First-principles data

Within r²SCAN, magnesium cadmium selenide (Mg₂CdSe₃) (space group Cc) is found to have a conventional cell volume (Z = 4) of 650.1 Å³.